CrFe2Ni5 [I4/mmm], -2% biaxial strain in the (001) plane / DFT (PBEsol) (remark: doubtful) / volume 10.5 A^3/atom